Calculated properties

Q: What does r²SCAN+rVV10 give for antifluorite Mg2Si?
A: The unit cell volume is 253.3 Å³ and the number of atoms in the cell is 12.

Task: estimate the DFT (LDA) result for Zr (Fm-3m).
Answer: unit cell volume (4 atoms) 86.47 Å³

Task: estimate the rev-vdW-DF2 result for vacancy-ordered double perovskite Rb2PdBr6 (Fm-3m).
Answer: unit cell volume 1107 Å³ and number of atoms in the cell 36

Task: estimate the DFT-PBE result for CoRh (P3m1).
Answer: unit cell volume (6 atoms) 76.62 Å³ and volume per atom 12.77 Å³

Q: What does DFT-PBE give for TaNb2FeC2 (P63/mmc)?
A: The unit cell volume is 155.2 Å³ and the number of atoms in the cell is 12.

Q: What does r²SCAN+rVV10 give for orthorhombic CuZnI3 (C2221)?
A: The unit cell volume (Z = 4) is 638.2 Å³.

Task: estimate the DFT (LDA) result for trigonal AgSbCl4 (P3m1).
Answer: unit cell volume (Z = 1) 143.8 Å³

Task: estimate the DFT-PBE result for α-Pt2Si.
Answer: unit cell volume 94.80 Å³, number of atoms in the cell 6 and volume per atom 15.80 Å³

Task: estimate the DFT (r2SCAN) result for InGa3As2Sb2 (P3m1).
Answer: unit cell volume 218.4 Å³ and number of formula units Z 1

Q: What does DFT (r2SCAN) give for cubic Ta3Te (Pm-3n)?
A: The unit cell volume (Z = 2) is 146.5 Å³.

Q: What does MACE-MPA-0 (machine-learned potential) give for orthorhombic MgSeO4 (Cmcm)?
A: The unit cell volume (Z = 4) is 307.7 Å³.

Task: estimate the GFN1-xTB (tight binding) result for Al5NP2As2 (R3m).
Answer: unit cell volume (hexagonal axes, 30 atoms) 591.3 Å³ and volume per atom 19.71 Å³

Task: estimate the r²SCAN+U+rVV10 result for orthorhombic Fe2O3 (Pnma).
Answer: unit cell volume 219.4 Å³ and number of atoms in the cell 20

Task: estimate the DFT (r2SCAN) result for stannite Cu2CdSnSe4 (I-42m).
Answer: unit cell volume 393.0 Å³ and number of atoms in the cell 16

Q: What does WC give for cubic ScPb2TaO6 (Fm-3m)?
A: The unit cell volume (40 atoms) is 531.0 Å³ and the volume per atom is 13.27 Å³.

Q: What does DFT (r2SCAN) give for monoclinic Rb2SnPbAsBi (Pm)?
A: The unit cell volume (12 atoms) is 460.0 Å³.

Q: What does r²SCAN+D3(BJ)-ATM give for orthorhombic HfTi2GeO8 (Immm)?
A: The unit cell volume is 254.9 Å³ and the number of formula units Z is 2.

Q: What does r²SCAN+U give for BaMnP2O7 (P-1)?
A: The unit cell volume is 292.6 Å³, the number of atoms in the cell is 22 and the volume per atom is 13.30 Å³.

Task: estimate the DFT (r2SCAN) result for rhombohedral Li2NbO3 (R-3c).
Answer: unit cell volume (hexagonal axes) 331.6 Å³ and number of formula units Z 6

Q: What does DFT-PBEsol give for Zn4SSeTe2 (I-42m)?
A: The unit cell volume is 386.0 Å³ and the number of formula units Z is 2.

Q: What does DFT (r2SCAN) give for tetragonal NiZrP2 (P4/nmm)?
A: The unit cell volume (Z = 2) is 115.6 Å³.

Task: estimate the DFT (LDA) result for CoNiC2 (P4/mmm).
Answer: unit cell volume 29.84 Å³ and number of atoms in the cell 4

Q: What does MS-PBEl give for rhombohedral CaLa2Cu (R-3m)?
A: The unit cell volume (hexagonal axes) is 418.3 Å³, the number of formula units Z is 3 and the volume per atom is 34.86 Å³.

Task: estimate the hybrid DFT (HSE06) result for tetragonal Sr2SnGeO6 (I4/m).
Answer: unit cell volume 240.8 Å³ and number of formula units Z 2